DFT results

formula  symmetry  system  method  RT width of the acceptor PL band [eV]  total Huang-Rhys (HR) factor of the defect centre
tetragonal Be₄Te₃Se  I-42m  point defect Sb_{Te}  the study of a defect (r2SCAN, along one configuration coordinate)  0.33  5.6